Within PBEsol, Mn₃Fe₅ (R32) is found to have a conventional cell volume (hexagonal axes, 24 atoms) of 250.0 Å³ and a volume per atom of 10.42 Å³.
C₂N₄O₄Se₃ (C2/c) was studied in HSE06+D3, where its conventional cell volume (Z = 4) equals 883.3 Å³.
Within PBEsol, Ba₄ZnAu (P4/mmm) is found to have a conventional cell volume (6 atoms) of 243.9 Å³.
NbReSTe3 (P3m1) was studied in r2SCAN+rVV10, where its conventional cell volume equals 144.5 Å³ and its number of formula units Z equals 1.
Within PET-OMAD-S (machine-learned potential), ZrAg₂In (Fm3̄m) is found to have a conventional cell volume (Z = 4) of 300.2 Å³.
Within HSE06, Pb₃MoO₆ (C2/c) is found to have a conventional cell volume of 1470 Å³ and a number of formula units Z of 8.
Within PBEsol+D3(BJ), GaAl₂P₃ (I4̄m2) is found to have a conventional cell volume (12 atoms) of 241.0 Å³.
Within r2SCANh, CsTlTiCl₅Br (Imm2) is found to have a conventional cell volume of 526.5 Å³ and a number of atoms in the cell of 18.
Within HSE06, Y₂Pt₂O₇ (Pnma) is found to have a conventional cell volume (44 atoms) of 522.3 Å³ and a volume per atom of 11.87 Å³.
Within r2SCAN, Sc₄CO (Imma) is found to have a conventional cell volume of 392.2 Å³, a number of formula units Z of 4 and a volume per atom of 16.34 Å³.
Within r2SCAN+rVV10, Ta₄MoS₁₀ (R3m) is found to have a conventional cell volume (hexagonal axes, Z = 3) of 865.0 Å³.
NaSrHfNbO₆ (P4/nmm) was studied in MACE-MPA-0 (machine-learned potential), where its conventional cell volume equals 272.3 Å³ and its number of formula units Z equals 2.
HfNbC (R3m) was studied in PBEsol, where its conventional cell volume (hexagonal axes) equals 133.2 Å³ and its number of atoms in the cell equals 9.
Within r2SCAN+rVV10, Cu2Se3 (P2/m) is found to have a conventional cell volume (Z = 8) of 790.8 Å³ and a volume per atom of 19.77 Å³.
Within r2SCAN+rVV10, CdSb₂Te₄ (R3̄m) is found to have a conventional cell volume (hexagonal axes, Z = 3) of 660.0 Å³.
Within MACE-MPA-0 (machine-learned potential), TiCuZnIn (F4̄3m) is found to have a conventional cell volume of 253.9 Å³, a number of atoms in the cell of 16 and a volume per atom of 15.87 Å³.